| Formula | Space group | Functional | Result |
|---|---|---|---|
| O<sub>6</sub>Pb<sub>2</sub>SnZr | R3m, no. 160 | CHGNet 0.3.0+D3(BJ) (machine-learned potential) | cell volume V (hexagonal axes) 433.1 Å³; number of atoms in the cell 30 |
| PtSrTe | P6<sub>3</sub>/mmc, no. 194 | r2SCAN+rVV10 | volume of the conventional unit cell (6 atoms) 156.4 Å³ |
| defect chalcopyrite HgIn<sub>2</sub>Se<sub>4</sub> | - | vdW-DF-cx | unit cell volume 396.1 Å³; number of formula units Z 2 |
| MnP-type GePt | - | PET-MAD-S 1.6 (machine-learned potential) | unit cell volume (Z = 4) 131.5 Å³ |
| Pb<sub>2</sub>S<sub>3</sub>Zn | Immm, no. 71 | DFT (r2SCAN) | unit cell volume 277.8 Å³; number of atoms in the cell 12 |
| RbBaHgBi | F-43m | PET-MAD-S 1.6 (machine-learned potential) | volume of the unit cell (Z = 4) 632.7 Å³; volume per atom 39.54 Å³ |
| AsPtSr | P-6m2, no. 187 | r2SCAN+rVV10 | volume of the conventional unit cell 69.87 Å³; number of atoms in the cell 3; volume per atom 23.29 Å³ |
| LiTe2O6 | Fd-3m | DFT (PBE) | unit-cell volume (72 atoms) 1144 Å³ |
| MnNi<sub>7</sub> | P-6m2, no. 187 | DFT (PBEsol) | unit cell volume (8 atoms) 84.96 Å³; volume per atom 10.62 Å³ |
| CuBeGaSe3 | Cm | hybrid DFT (HSE06) | unit cell volume 244.1 Å³; number of formula units Z 2; volume per atom 20.34 Å³ |
| Ni<sub>2</sub>O<sub>4</sub>Pd | P4/mmm, no. 123 | r2SCAN+U | unit cell volume 71.68 Å³; number of formula units Z 1; volume per atom 10.24 Å³ |
| SSe<sub>6</sub> | C2, no. 5 | DFT (r2SCAN) | cell volume V (Z = 12) 2434 Å³; volume per atom 28.98 Å³ |
| Ge<sub>2</sub>LaMnRh | I-4m2, no. 119 | DFT (r2SCAN) | volume of the unit cell 189.3 Å³; number of formula units Z 2 |
| diamond (C) | - | r2SCAN+rVV10 | unit-cell volume 45.04 Å³; number of atoms in the cell 8 |
| N<sub>5</sub>Y<sub>4</sub>Zr | I4/m, no. 87 | DFT (r2SCAN) | volume of the conventional unit cell (Z = 2) 279.8 Å³ |
| BeS<sub>3</sub>SeZn<sub>3</sub> | R3m, no. 160 | DFT (PBEsol) | unit cell volume (hexagonal axes) 448.7 Å³; number of atoms in the cell 24 |